{"compound": "Zn2MnWS6", "space_group": "P-3", "method": "r²SCAN+rVV10", "ΔHf [eV per atom]": -0.82}
{"compound": "C7H12ClNO6", "space_group": "P-1", "method": "r²SCAN+rVV10", "DOS effective mass md* of the conduction band [m0]": 4.4, "effective DOS Nc (T = 300 K) [cm⁻³]": 2.3e+20, "ΔE to next CB [eV]": 0.28, "effective hole mass [m0]": 17, "mdh* [m0]": 10, "VB effective density of states at 300 K [cm⁻³]": 8.5e+20}
{"compound": "AgGaSi2As2P2(120) slab", "space_group": "C2", "method": "r²SCAN", "surface energy per unit area [J/m²]": 0.72}
{"compound": "Ta4MnNi", "space_group": "I422", "method": "r²SCAN", "T_Curie [K]": 272, "mean-field estimate of the ordering temperature [K]": 326, "Curie–Weiss temperature [K]": 326, "total magnon bandwidth W_mag [meV]": 169}
{"compound": "Fr2PtSb2(110) slab", "space_group": "Cmcm", "method": "r²SCAN+rVV10", "surface energy per unit area [J/m²]": 0.25}
{"compound": "EuNiZnAl2", "space_group": "I4mm", "method": "GGA-PBEsol", "compression modulus [GPa]": 81}
{"compound": "Y3S4", "space_group": "I4/mmm", "method": "r²SCAN", "magnetic moment per atom [μB per atom]": 0.00}
{"compound": "Au5NiSb", "space_group": "P4/mmm", "method": "r²SCAN", "ΔHf [eV per atom]": 0.11}
{"compound": "YPt2CdBi2", "space_group": "I-42d", "method": "r²SCAN+rVV10", "crystal density [g/cm3]": 11.57, "ΔE vs. competing phases [meV per atom]": 50, "atomisation energy per atom [eV per atom]": 4.52, "density of states at the Fermi level [per eV per atom]": 0.37}
{"compound": "Cd (0001) on Al2O3 (0001) (corundum type)", "method": "r²SCAN+rVV10", "remark": "this method failed a lab check: a work of adhesion's change between two substrates", "ideal work of separation [J/m²]": 0.810}
{"compound": "K2Hg(SeO3)2", "space_group": "R-3m", "method": "r²SCAN", "electron eff. mass (ab plane) [m0]": 0.42, "electron effective mass along the c axis [m0]": 1.2}
{"compound": "Ag2HgCl2F2", "space_group": "C2/m", "method": "r²SCAN", "DOS effective mass md* of the conduction band [m0]": 0.36, "effective DOS Nc (T = 300 K) [cm⁻³]": 5.4e+18, "ΔE to next CB [eV]": 3.88, "effective hole mass [m0]": 1.9, "mdh* [m0]": 4.9, "VB effective density of states at 300 K [cm⁻³]": 2.7e+20}